DFT results

Eu2STe (P4/mmm) by PET-OMat-S (machine-learned potential) => cell volume 122.8 Å³, number of formula units Z 1
cubic PbSrHf₂O₆ (Fm-3m, no. 225) by DFT (PBEsol) => cell volume (40 atoms) 559.4 Å³
rhombohedral K₂TeI₆ (R-3, no. 148) by PET-MAD-S 1.6+D3(BJ) (machine-learned potential) => cell volume (hexagonal axes, 27 atoms) 1127 Å³
trigonal In₂AlSb₂As (P3m1, no. 156) by DFT (PBEsol) => cell volume (Z = 1) 183.7 Å³